Calculated properties

Formula	Symmetry	Case	Method	Remark	Result
HfTi4N5	I4/mmm	(110) surface, 8.6 Å film	TM	-	DOS within ~0.2 eV of EF 0.483 states/eV per atom
Cs2Na2IrO4	C2/m, monoclinic	-	r²SCAN	-	heat of formation -1.40 eV atom⁻¹
Zr4Co2In3Ga2	P2/m, monoclinic	-	r²SCAN	-	resistivity × MFP, worst axis 64.2 ×10⁻¹⁶ Ω m²
Zr4N5	C2/m, monoclinic	-	r²SCAN	-	C46 -7.8 GPa
Pt3Sn4	R-3m, rhombohedral	-	r²SCAN	-	Fermi-level density of states g(EF) in the presence of SOC 0.32 per eV per atom
ThSi2-type YSi2	I41/amd	-	r2SCAN-L	-	DOS within ~0.2 eV of EF 0.412 states/eV per atom
amorphous Co91Nb7Zr2	-	-	r²SCAN	a learned potential made the glass	phonon heat capacity Cv(500 K) in the harmonic approximation 0.391 J/(g K); phonon heat capacity Cv(600 K) in the harmonic approximation 0.395 J/(g K)
Pd3PtAg3	R-3, rhombohedral	-	r²SCAN	-	N(EF) 0.69 per eV per atom
F-43m GaAs(110) on P63/m Si3N4(10-10)	-	-	r2SCAN+rVV10 with HSE06 band edges	-	valence band offset (GaAs relative to Si3N4) 1.04 eV; conduction band offset (GaAs relative to Si3N4) -3.45 eV
BaGa4(100) surface	I4/mmm, tetragonal	13.6 Å film	HSE06	-	calculated band gap Eg 0.00 eV
LaScTeO6	P-31c, trigonal	at 600 K	r²SCAN	-	frequency at 50% cumulative lattice thermal conductivity for 100 nm grains 70 cm⁻¹; frequency at 90% cumulative lattice thermal conductivity for 100 nm grains 312 cm⁻¹
Li2PdAl	F-43m	-	LDA	-	bulk modulus B0 78 GPa
Sr4Ir3C5	C2/m	-	r²SCAN	-	width of the transparency window above the lowest plasmon 0.00 eV; spectral width of the hyperbolic region 0.72 eV; C* (CIE L*C*h) 1; L* colour parameter 65.2; CIELAB a* 0.00; CIE 1976 colour parameter b* -1
CuScSnS3	Cmc21, orthorhombic	-	r²SCAN	-	electron mass parallel to the a-axis 0.37 m_0; me*[010] 1.7 m_0; effective electron mass in the c direction 4.6 m_0
AgNpO2(SeO3)	P21/c, monoclinic	-	r2SCAN+U	-	distance to the convex hull 14 meV/atom; density 7.01 g/cm^3
Y2Pt6Si	C2/m	-	OFR2	-	DOS within ~0.2 eV of EF 0.388 states/eV per atom
Hf2ZnAl3	R-3m, rhombohedral	-	r²SCAN	-	zz component of the Hf electric-field-gradient tensor in its principal axis system -3.29 ×10²¹ V/m²; Hf quadrupolar asymmetry parameter ηQ 0.00; unsigned quadrupole coupling constant (QCC) of Hf 268 MHz; position of the highest-frequency peak in the hafnium NQR spectrum 57.5 MHz; zz component of the Zn electric-field-gradient tensor in its principal axis system 1.80 ×10²¹ V/m²; Zn quadrupolar asymmetry parameter ηQ 0.00
K2Sc2PaS6	C2/m, monoclinic	-	HSE06	-	calculated band gap Eg 1.63 eV
Ca2PtO4	Pbam	neutral Pt-on-Ca antisite, 28-atom cell, from the pure elements	r2SCAN+D3(BJ)	-	formation enthalpy 6.89 eV
VFeRhZn	F-43m, cubic	-	r²SCAN	-	Zn 3d orbital occupancy per atom 9.9; occupied Zn 3d band centre relative to EF -7.21 eV
hematophanite-type Pb4Fe3O8Br	-	-	r2SCAN+U	-	net magnetization 0.00 μB/atom
Fe7Co2Al3	Immm	Immm order with 67% unlike pairs	PBEsol	-	net magnetization 1.37 μB/atom
HfTa5C5	C2/m, monoclinic	-	r²SCAN	-	calculated band gap with SOC 0.00 eV
CaLaMg(101) surface	P4/nmm, tetragonal	outermost layer 2 Mg, subsurface CaLa and, on the other side, outermost layer CaLa, subsurface CaLa	r²SCAN	-	average surface formation energy 0.74 J m-2; mean surface stress (fxx + fyy)/2 (tension positive) 0.6 N/m